barium zirconate (100) (distorted by relaxation) on platinum(100) by r2SCAN+rVV10 (remark: this method missed its lab check) -> electronic permittivity of the film along the normal 4.51